r2SCAN+U predicts that LiZn2V3O8 (space group C2/c) has a ΔEf of -2.29 eV per atom.